DFT results

tellurium(IV) oxide (C2/c, monoclinic), temperature: 600 K by r2SCAN+rVV10 → frequency at 50% cumulative lattice thermal conductivity 59 1/cm, frequency at 90% cumulative lattice thermal conductivity 333 1/cm
Ir2MgBa3O9 (P-3m1, trigonal), temperature: 300 K by r²SCAN → frequency at 50% cumulative lattice thermal conductivity 65 1/cm, frequency at 90% cumulative lattice thermal conductivity 144 1/cm
monoclinic zirconium(IV) oxide, temperature: 300 K by r²SCAN → frequency at 50% cumulative lattice thermal conductivity 99 1/cm, frequency at 90% cumulative lattice thermal conductivity 282 1/cm
spinel manganese thiochromite (Fd-3m, cubic), temperature: 300 K by r²SCAN → frequency at 50% cumulative lattice thermal conductivity 63 1/cm, frequency at 90% cumulative lattice thermal conductivity 160 1/cm
CaBiO5P (P-1, triclinic), temperature: 300 K by r²SCAN → frequency at 50% cumulative lattice thermal conductivity 42 1/cm, frequency at 90% cumulative lattice thermal conductivity 178 1/cm
CaNi3P4O14 (P2_1/c, monoclinic), temperature: 600 K by r2SCAN+U → frequency at 50% cumulative lattice thermal conductivity 69 1/cm, frequency at 90% cumulative lattice thermal conductivity 203 1/cm
Sr3FeScO6 (R-3c), at 300 K by r2SCAN+U → frequency at 50% cumulative lattice thermal conductivity 81 1/cm, frequency at 90% cumulative lattice thermal conductivity 308 1/cm
MgAgSb (F-43m), at 300 K by r2SCAN+rVV10 → frequency at 50% cumulative lattice thermal conductivity 39 1/cm, frequency at 90% cumulative lattice thermal conductivity 82 1/cm
SrLu2O4 (Cmcm), at 600 K by r²SCAN → frequency at 50% cumulative lattice thermal conductivity 71 1/cm, frequency at 90% cumulative lattice thermal conductivity 173 1/cm
Ruddlesden–Popper Ti2Sr3O7 (I4/mmm, tetragonal), temperature: 300 K by r²SCAN → frequency at 50% cumulative lattice thermal conductivity 153 1/cm, frequency at 90% cumulative lattice thermal conductivity 368 1/cm
Nb5B6 (Cmmm), at 300 K by r²SCAN → frequency at 50% cumulative lattice thermal conductivity 163 1/cm, frequency at 90% cumulative lattice thermal conductivity 211 1/cm
Al2MnAsO8 (Cmmm, orthorhombic), temperature: 300 K by r2SCAN+U → frequency at 50% cumulative lattice thermal conductivity 122 1/cm, frequency at 90% cumulative lattice thermal conductivity 293 1/cm
AgGaO2 (Pna21), at 300 K by r²SCAN → frequency at 50% cumulative lattice thermal conductivity 51 1/cm, frequency at 90% cumulative lattice thermal conductivity 235 1/cm
V2CoS6 (C2/m, monoclinic), temperature: 300 K by r2SCAN+rVV10 → frequency at 50% cumulative lattice thermal conductivity 71 1/cm, frequency at 90% cumulative lattice thermal conductivity 191 1/cm
CuAl5Te8 (C2), at 300 K by r2SCAN+rVV10 → frequency at 50% cumulative lattice thermal conductivity 35 1/cm, frequency at 90% cumulative lattice thermal conductivity 74 1/cm
NaTmS2 (R-3m), at 300 K by r²SCAN → frequency at 50% cumulative lattice thermal conductivity 68 1/cm, frequency at 90% cumulative lattice thermal conductivity 137 1/cm
Cd2OS (I-42d, tetragonal), temperature: 300 K by r²SCAN → frequency at 50% cumulative lattice thermal conductivity 38 1/cm, frequency at 90% cumulative lattice thermal conductivity 102 1/cm
AlAgGe2O6 (C2/c, monoclinic), temperature: 300 K by r²SCAN → frequency at 50% cumulative lattice thermal conductivity 85 1/cm, frequency at 90% cumulative lattice thermal conductivity 297 1/cm
Ga2TeS2 (I4_1md, tetragonal), temperature: 600 K by r2SCAN+rVV10 → frequency at 50% cumulative lattice thermal conductivity 27 1/cm, frequency at 90% cumulative lattice thermal conductivity 91 1/cm
AlMoO3 (P21/m), at 600 K by r2SCAN+U → frequency at 50% cumulative lattice thermal conductivity 79 1/cm, frequency at 90% cumulative lattice thermal conductivity 229 1/cm
VCaP2O7 (P-1, triclinic), temperature: 600 K by r2SCAN+U → frequency at 50% cumulative lattice thermal conductivity 76 1/cm, frequency at 90% cumulative lattice thermal conductivity 319 1/cm
hafnium triselenide (P2_1/m, monoclinic), temperature: 300 K by r2SCAN+rVV10 → frequency at 50% cumulative lattice thermal conductivity 43 1/cm, frequency at 90% cumulative lattice thermal conductivity 95 1/cm
CdCaSrP2 (Cmc2_1, orthorhombic), temperature: 300 K by r2SCAN+rVV10 → frequency at 50% cumulative lattice thermal conductivity 44 1/cm, frequency at 90% cumulative lattice thermal conductivity 119 1/cm
chalcopyrite lithium gallium ditelluride, temperature: 300 K by r2SCAN+rVV10 → frequency at 50% cumulative lattice thermal conductivity 30 1/cm, frequency at 90% cumulative lattice thermal conductivity 69 1/cm